DFT results

Task: estimate the HSE06 result for NaBaLaCl6 [P3].
Answer: calculated minimum direct energy gap 6.154 eV

Task: estimate the DD-PBE0 result for monoclinic Ag$_{2}$SiSe$_{3}$ [#9].
Answer: calculated minimum direct energy gap 1.051 eV

Q: What does HSE06 give for MgCd2SSe2 [Imm2]?
A: The calculated minimum direct energy gap is 2.155 eV, the G$_{VRH}$ is 17.57 GPa, the VRH Young's modulus is 47.45 GPa, the isotropic Poisson ratio (VRH) is 0.350, the longitudinal wave velocity of the polycrystalline aggregate is 4.098 km/s and the transverse wave speed c$_{T}$ in a polycrystalline solid is 1.969 km/s.

Q: What does DD-r2SCANH give for trigonal BaSbAsO$_{6}$ [#149]?
A: The calculated minimum direct energy gap is 6.788 eV.

Q: What does rev-vdW-DF2 give for Lu2Ge2O5 [P-3m1]?
A: The calculated minimum direct energy gap is 0.893 eV.

Q: What does M05-2X give for trigonal RaSr$_{2}$Se$_{3}$ [#164]?
A: The calculated minimum direct energy gap is 5.686 eV.

Task: estimate the r2SCAN+D3(BJ) result for trigonal ordered GaTe$_{0.5}$S$_{0.5}$ [#164] (+2.25% shear, axes [1$\bar{1}$00] and [0001]).
Answer: calculated minimum direct energy gap 1.147 eV

Task: estimate the r2SCANh result for orthorhombic YScN$_{2}$ [#59].
Answer: calculated minimum direct energy gap 1.058 eV